Computed values

1. Ba1 Ge1 O9 Si3 (P-6c2), Pr_{Ba}: r2SCAN with HSE06 band edges zero phonon line (hole capture at charge 0) 4.75 eV, relaxation energy (hole capture at charge 0) 0.71 eV, mean phonon energy (hole capture at charge 0) 84 meV, lower bound on the Huang Rhys factor (hole capture at charge 0) 8.4, classical barrier to nonradiative capture (hole capture at charge 0) 5.79 eV, emission peak if radiative (hole capture at charge 0) 4.05 eV
2. Hf2ON2 (P1), O vacancy, site 1a at 0.56 0.03 0.78: r2SCAN with HSE06 band edges (remark: further charges may be stable) zero phonon line (hole capture at charge +1) 1.63 eV, relaxation energy (hole capture at charge +1) 0.72 eV, mean phonon energy (hole capture at charge +1) 46 meV, lower bound on the Huang Rhys factor (hole capture at charge +1) 15.7, classical barrier to nonradiative capture (hole capture at charge +1) 0.29 eV, emission peak if radiative (hole capture at charge +1) 0.92 eV
3. Ca2 O10 Si2 Sn1 Ti1 (P-1), Cr_{Sn}: r2SCAN with HSE06 band edges zero phonon line (hole capture at charge -1) 2.63 eV, relaxation energy (hole capture at charge -1) 0.97 eV, mean phonon energy (hole capture at charge -1) 95 meV, lower bound on the Huang Rhys factor (hole capture at charge -1) 10.3, classical barrier to nonradiative capture (hole capture at charge -1) 0.71 eV, emission peak if radiative (hole capture at charge -1) 1.66 eV
4. 2H-WSe2 (P63/mmc), Ir on W's site: r2SCAN+rVV10 with HSE06 band edges (remark: further charges may be stable) zero phonon line (electron capture at charge +1) 0.82 eV, relaxation energy (electron capture at charge +1) 0.09 eV, mean phonon energy (electron capture at charge +1) 18 meV, lower bound on the Huang Rhys factor (electron capture at charge +1) 5.1, classical barrier to nonradiative capture (electron capture at charge +1) 1.47 eV, emission peak if radiative (electron capture at charge +1) 0.73 eV
5. Cs1 O8 P2 Sb1 (P-3), V_{O}, Wyckoff 2d, x = 1/3, y = 2/3, z = 0.15: r2SCAN with HSE06 band edges (remark: further charges may be stable) zero phonon line (electron capture at charge +1) 3.00 eV, relaxation energy (electron capture at charge +1) 1.38 eV, mean phonon energy (electron capture at charge +1) 71 meV, lower bound on the Huang Rhys factor (electron capture at charge +1) 19.4, classical barrier to nonradiative capture (electron capture at charge +1) 0.48 eV, emission peak if radiative (electron capture at charge +1) 1.62 eV
6. Al4 O8 Si1 (C2/m), N_{O}, Wyck. 4i, x/a = 0.36, y/b = 0, z/c = 0.54: r2SCAN with HSE06 band edges zero phonon line (electron capture at charge 0) 4.57 eV, relaxation energy (electron capture at charge 0) 1.67 eV, mean phonon energy (electron capture at charge 0) 78 meV, lower bound on the Huang Rhys factor (electron capture at charge 0) 21.6, emission peak if radiative (electron capture at charge 0) 2.90 eV
7. Cd3ZnS4 (P-43m), S on Cd's site: r2SCAN with HSE06 band edges (remark: further charges may be stable) zero phonon line (electron capture at charge +1) 1.54 eV, relaxation energy (electron capture at charge +1) 0.40 eV, mean phonon energy (electron capture at charge +1) 24 meV, classical barrier to nonradiative capture (electron capture at charge +1) 0.80 eV, emission peak if radiative (electron capture at charge +1) 1.14 eV, emission width at 300 K (electron capture at charge +1) 0.35 eV
8. K3(CO3)F (R-3c), F vacancy: r2SCAN with HSE06 band edges zero phonon line (hole capture at charge 0) 3.83 eV, relaxation energy (hole capture at charge 0) 0.90 eV, mean phonon energy (hole capture at charge 0) 51 meV, lower bound on the Huang Rhys factor (hole capture at charge 0) 17.6, classical barrier to nonradiative capture (hole capture at charge 0) 2.39 eV, emission peak if radiative (hole capture at charge 0) 2.93 eV
9. As2 O6 Pb1 (P-31m), Tl_{Pb}: r2SCAN with HSE06 band edges zero phonon line (electron capture at charge 0) 2.42 eV, relaxation energy (electron capture at charge 0) 0.68 eV, mean phonon energy (electron capture at charge 0) 66 meV, lower bound on the Huang Rhys factor (electron capture at charge 0) 10.3, classical barrier to nonradiative capture (electron capture at charge 0) 1.11 eV, emission peak if radiative (electron capture at charge 0) 1.74 eV
10. InAlP2 (I-42d), O on P's site: r2SCAN with HSE06 band edges zero phonon line (electron capture at charge 0) 1.22 eV, relaxation energy (electron capture at charge 0) 0.63 eV, mean phonon energy (electron capture at charge 0) 26 meV, lower bound on the Huang Rhys factor (electron capture at charge 0) 24.5, classical barrier to nonradiative capture (electron capture at charge 0) 0.14 eV, emission peak if radiative (electron capture at charge 0) 0.59 eV
11. cristobalite-like germanium(IV) selenide (I-42d), N_{Se}: r2SCAN+rVV10 with HSE06 band edges (remark: further charges may be stable) zero phonon line (electron capture at charge 0) 1.82 eV, relaxation energy (electron capture at charge 0) 0.38 eV, mean phonon energy (electron capture at charge 0) 34 meV, lower bound on the Huang Rhys factor (electron capture at charge 0) 11.2, classical barrier to nonradiative capture (electron capture at charge 0) 1.36 eV, emission peak if radiative (electron capture at charge 0) 1.44 eV
12. Cs1 Na1 O3 Ti1 (Cmcm), Mg_{Na}: r2SCAN with HSE06 band edges (remark: further charges may be stable) zero phonon line (hole capture at charge 0) 4.18 eV, relaxation energy (hole capture at charge 0) 0.97 eV, mean phonon energy (hole capture at charge 0) 70 meV, lower bound on the Huang Rhys factor (hole capture at charge 0) 13.9, classical barrier to nonradiative capture (hole capture at charge 0) 2.65 eV, emission peak if radiative (hole capture at charge 0) 3.21 eV
13. orthorhombic strontium tin oxide (Pnma), Sn_{Sr}: r2SCAN with HSE06 band edges (remark: further charges may be stable) zero phonon line (hole capture at charge 0) 2.15 eV, relaxation energy (hole capture at charge 0) 1.05 eV, mean phonon energy (hole capture at charge 0) 41 meV, lower bound on the Huang Rhys factor (hole capture at charge 0) 25.6, classical barrier to nonradiative capture (hole capture at charge 0) 0.29 eV, emission peak if radiative (hole capture at charge 0) 1.10 eV
14. rock-salt strontium monoselenide, As_{Se}: r2SCAN+rVV10 with HSE06 band edges zero phonon line (electron capture at charge 0) 1.80 eV, relaxation energy (electron capture at charge 0) 0.44 eV, mean phonon energy (electron capture at charge 0) 19 meV, lower bound on the Huang Rhys factor (electron capture at charge 0) 22.7, classical barrier to nonradiative capture (electron capture at charge 0) 1.06 eV, emission peak if radiative (electron capture at charge 0) 1.36 eV
15. zinc telluride (F-43m), Mo_{i}: r2SCAN+rVV10 with HSE06 band edges zero phonon line (hole capture at charge 0) 1.29 eV, relaxation energy (hole capture at charge 0) 0.20 eV, mean phonon energy (hole capture at charge 0) 17 meV, lower bound on the Huang Rhys factor (hole capture at charge 0) 11.5, classical barrier to nonradiative capture (hole capture at charge 0) 1.47 eV, emission peak if radiative (hole capture at charge 0) 1.09 eV
16. tetragonal dizinc titanate, H_{i}: r2SCAN with HSE06 band edges zero phonon line (hole capture at charge 0) 3.57 eV, relaxation energy (hole capture at charge 0) 0.81 eV, mean phonon energy (hole capture at charge 0) 68 meV, lower bound on the Huang Rhys factor (hole capture at charge 0) 11.8, classical barrier to nonradiative capture (hole capture at charge 0) 2.37 eV, emission peak if radiative (hole capture at charge 0) 2.76 eV
17. Sr2Si2Se5 (P21/c), Sr vacancy, site 4e at 0.02 0.16 0.47: r2SCAN+rVV10 with HSE06 band edges (remark: further charges may be stable) zero phonon line (electron capture at charge +1) 2.23 eV, relaxation energy (electron capture at charge +1) 0.67 eV, mean phonon energy (electron capture at charge +1) 20 meV, lower bound on the Huang Rhys factor (electron capture at charge +1) 33.2, classical barrier to nonradiative capture (electron capture at charge +1) 0.92 eV, emission peak if radiative (electron capture at charge +1) 1.57 eV
18. BeZnSn2As4 (I-4), interstitial H: r2SCAN with HSE06 band edges zero phonon line (electron capture at charge 0) 0.72 eV, relaxation energy (electron capture at charge 0) 0.31 eV, mean phonon energy (electron capture at charge 0) 86 meV, classical barrier to nonradiative capture (electron capture at charge 0) 0.13 eV, emission peak if radiative (electron capture at charge 0) 0.41 eV, emission width at 300 K (electron capture at charge 0) 0.40 eV
19. 2H-MoSeS (P63mc), F on S's site: r2SCAN+rVV10 with HSE06 band edges zero phonon line (electron capture at charge +1) 0.71 eV, relaxation energy (electron capture at charge +1) 0.25 eV, mean phonon energy (electron capture at charge +1) 21 meV, lower bound on the Huang Rhys factor (electron capture at charge +1) 11.9, classical barrier to nonradiative capture (electron capture at charge +1) 0.22 eV, emission peak if radiative (electron capture at charge +1) 0.46 eV
20. Nb2 O13 Se4 (Pc), Mo_{Nb}, Wyckoff site 2a, x = 0, y = 0.0, z = 0: r2SCAN with HSE06 band edges zero phonon line (hole capture at charge 0) 2.06 eV, relaxation energy (hole capture at charge 0) 0.86 eV, mean phonon energy (hole capture at charge 0) 86 meV, lower bound on the Huang Rhys factor (hole capture at charge 0) 10.0, classical barrier to nonradiative capture (hole capture at charge 0) 0.41 eV, emission peak if radiative (hole capture at charge 0) 1.20 eV
21. ZnMoTeO6 (P21212), F on O's site, site 4c at 0.22 0.67 0.11: r2SCAN+rVV10 with HSE06 band edges zero phonon line (hole capture at charge 0) 3.32 eV, relaxation energy (hole capture at charge 0) 0.98 eV, mean phonon energy (hole capture at charge 0) 70 meV, lower bound on the Huang Rhys factor (hole capture at charge 0) 14.1, classical barrier to nonradiative capture (hole capture at charge 0) 1.39 eV, emission peak if radiative (hole capture at charge 0) 2.34 eV
22. wurtzite-derived Mg2PN3, C_{N}, Wyckoff site 4a, x = 0, y = 0.39, z = 0.12: r2SCAN with HSE06 band edges zero phonon line (electron capture at charge 0) 3.36 eV, relaxation energy (electron capture at charge 0) 0.67 eV, mean phonon energy (electron capture at charge 0) 92 meV, lower bound on the Huang Rhys factor (electron capture at charge 0) 7.2, classical barrier to nonradiative capture (electron capture at charge 0) 2.72 eV, emission peak if radiative (electron capture at charge 0) 2.69 eV
23. MgHgCd2S4 (I-42m), Ni on Mg's site: r2SCAN+rVV10 with HSE06 band edges zero phonon line (electron capture at charge +1) 1.59 eV, relaxation energy (electron capture at charge +1) 0.33 eV, mean phonon energy (electron capture at charge +1) 30 meV, lower bound on the Huang Rhys factor (electron capture at charge +1) 11.0, classical barrier to nonradiative capture (electron capture at charge +1) 1.20 eV, emission peak if radiative (electron capture at charge +1) 1.26 eV
24. Cl6 Cs2 Li1 Sc1 (R-3m), O_{Cl}, site multiplicity 18, Wyckoff letter h, frac. coords 0.16 0.84 0.04: r2SCAN+rVV10 with HSE06 band edges zero phonon line (electron capture at charge 0) 3.83 eV, relaxation energy (electron capture at charge 0) 1.44 eV, mean phonon energy (electron capture at charge 0) 44 meV, lower bound on the Huang Rhys factor (electron capture at charge 0) 32.5, classical barrier to nonradiative capture (electron capture at charge 0) 0.99 eV, emission peak if radiative (electron capture at charge 0) 2.39 eV